Computed values

hexagonal MoS4Zr (space group #187), neutral Zr on the Mo site, 24-atom cell | optB88-vdW (remark: doubtful: the average over energy may be far from the value at the Fermi level itself, and can even change the other way) | DOS within ~0.4 eV of EF 0.385 states/eV per atom
orthorhombic Mo2P4TaW (space group #38), neutral vacant Mo site (site 1 of 2), 24-atom cell | DFT-PBEsol | DOS within ~0.4 eV of EF 0.335 states/eV per atom
B2 AlOs | WC | DOS within ~0.4 eV of EF 0.669 states/eV per atom
monoclinic IrNi2PtSi4 (space group #6), neutral vacant Ni site (site 1 of 2), 32-atom cell | DFT-PBEsol | DOS within ~0.4 eV of EF 0.276 states/eV per atom
cubic Al3Pb (space group #221) | DFT-PBE (remark: doubtful) | DOS within ~0.4 eV of EF 0.478 states/eV per atom
Sn2SiGe (space group P2/m), 1 + 1 superlattice | DFT-PBEsol | DOS within ~0.4 eV of EF 0.198 states/eV per atom
fcc La (space group Fm-3m) | DFT-r2SCAN | DOS within ~0.4 eV of EF 1.557 states/eV per atom
Remeika phase Ca3Rh4Sn13, Pb replacing Sn (12-fold site), 1 in 26 | DFT-PBEsol | DOS within ~0.4 eV of EF 0.408 states/eV per atom